DFT results

| Formula | Space group | System | Method | Remark | Result | measured |
|---|---|---|---|---|---|---|
| Th₂N₂Te | I4/mmm | (103) face, terminated by N over Th₂Te, from the bulk band edges | DFT (r2SCAN) | - | surface ionisation energy 4.3 eV | - |
| InGa₆P₇ | R3 | - | DFT (LDA) | doubtful: it includes the strain energy of another functional's geometry | formation energy per atom -0.4 eV/atom | - |
| CsCdAsSe3 | P21/c | interstitial H | r²SCAN+rVV10 with HSE06 band edges | further charges may be stable | zero-phonon line (ZPL) for hole capture at q = -1 1.46 eV; lattice reorganization energy λ (h⁺ capture, initial q = -1) 0.87 eV; emission maximum assuming radiative hole capture by a center of charge -1 0.59 eV; emission bandwidth at 300 K for hole capture by a center of charge -1 0.51 eV | - |
| Zr₅FeSn₃ | P6₃/mcm | - | DFT (r2SCAN) | - | worst-axis resistivity scaling figure of merit ρ_0 × λ 43.7 ×10⁻¹⁶ Ω m²; current spin polarisation P -8 % | - |
| MgPt6Ge | P4/mmm | - | DFT (r2SCAN) | - | ħω_p (intraband, unscreened) 4.40 eV; lowest volume plasmon energy E_p 20.76 eV; solar absorptance of an opaque sample 40 %; light transmittance τ_v of a 10 nm layer 12 %; width of the hyperbolic frequency range 0.00 eV; average imaginary part of the interband relative permittivity (800–2500 nm) 25 | - |
| MgZnS2 | R3m | - | DFT (r2SCAN) | - | calculated band gap 3.0 eV | - |
| Na₂Sn₅Br₁₂ | C2/m | - | r²SCAN+rVV10 | - | formation energy per atom -1.0 eV/atom | - |
| Nd₂Mn₃Cu₉As₇ | P6̄ | - | r²SCAN+DMFT at 600 K with a fixed double counting | 4f levels left out; 4f moments left out | smaller of the magnetic-ion shares of the valence and conduction band edge states in DMFT, taken as 0 when no gap exists or a wide band sets it 0.00 %; mean persistent Mn moment (DMFT) 3.88 μ_B | - |
| Ge(SeO3)2 | Pa-3 | O vacancy | hybrid DFT (HSE06) | - | (2+/+) defect level above the top of the valence band 1.34 eV; (2+/+) defect level below the bottom of the conduction band 3.75 eV; (+/0) defect level above the top of the valence band 2.56 eV; (+/0) defect level below the bottom of the conduction band 2.53 eV; (0/−) defect level above the top of the valence band 4.74 eV; (0/−) defect level below the bottom of the conduction band 0.35 eV | - |
| Ag₂ScInO₄ | P3̄m1 | - | DFT (r2SCAN) | - | rms thermal displacement of O atoms parallel to c at 298 K 0.077 Å; 298 K rms displacement ⟨u_⊥c²⟩^(1/2) of oxygen atoms 0.082 Å | - |
| Na₂Ga₂As₃ | P2₁/c | - | DFT (r2SCAN) | - | E above hull 0.0 meV atom⁻¹; cohesive energy E_c 2.88 eV/atom; calculated density 4.28 g cm⁻³ | - |
| MoNiPt | Imm2 | - | DFT (r2SCAN) | - | worst-axis resistivity scaling figure of merit ρ_0 × λ 16.9 ×10⁻¹⁶ Ω m² | - |
| LiTl₂MnF₆ | I4/mmm | - | r²SCAN+U | - | number of 6s electrons per thallium atom in filled states 1.9; band center ε_6s − E_VBM of occupied Tl states -1.93 eV; number of 6p electrons per thallium atom in filled states 0.5; band center ε_6p − E_VBM of occupied Tl states -3.56 eV; number of 3d electrons per manganese atom in filled states 4.8; band center ε_3d − E_VBM of occupied Mn states -3.70 eV | - |
| LiB | P6₃/mmc | - | DFT (r2SCAN) | - | K_0 59 GPa | bulk modulus 48 GPa |
| LaMoBO6 | P21/c | - | DFT (r2SCAN) | - | incompressibility 102 GPa | - |
| LaY₄In₅ | P4/mmm | (001) face, terminated by a half layer of La over In | DFT (r2SCAN) | - | work function φ 2.1 eV | - |